Crystal & Space group & Functional & Result \\
\hline
KPtUS₃ & Cmcm & r2SCAN meta-GGA & absolute value of the spin moment μ_S at the Pt site (SOC included) 0.10 μ_B; absolute value of the spin moment μ_S at the U site (SOC included) 1.48 μ_B \\
In3NpF7 & Cm & r²SCAN+U & absolute value of the spin moment μ_S at the Np site (SOC included) 2.45 μ_B; total spin moment M_spin with spin–orbit coupling (SOC) 2.87 μB per formula unit \\
CsK2PuCl6 & R3 & r²SCAN+rVV10 & absolute value of the spin moment μ_S at the Pu site (SOC included) 4.55 μ_B; total spin moment M_spin with spin–orbit coupling (SOC) 4.85 μB per formula unit \\
Rb₃PuCl₆ & P2₁/c & r²SCAN+rVV10 & absolute value of the spin moment μ_S at the Pu site (SOC included) 4.53 μ_B; total spin moment M_spin with spin–orbit coupling (SOC) 4.85 μB per formula unit \\
Hf₃CoC & Cmcm & r2SCAN meta-GGA & absolute value of the spin moment μ_S at the Co site (SOC included) 0.93 μ_B \\
Na₂TlPuCl₈ & P2/m & r²SCAN+U & absolute value of the spin moment μ_S at the Pu site (SOC included) 4.52 μ_B \\
Y6SnSb2 & P-62m & r²SCAN+rVV10 & absolute value of the spin moment μ_S at the Y site (SOC included) 0.30 μ_B; total spin moment M_spin with spin–orbit coupling (SOC) 4.01 μB per formula unit \\
CuICl₂ & P-1 & r²SCAN+rVV10 & absolute value of the spin moment μ_S at the Cu site (SOC included) 0.56 μ_B \\